Formula	Symmetry	Method	Ordinary refractive index	Refractive index n_c (E ∥ c)
stillwellite-type BaBPO5	-	r2SCAN	1.653	1.682
CdOHCl	P6_3mc, hexagonal	r2SCAN	1.864	1.802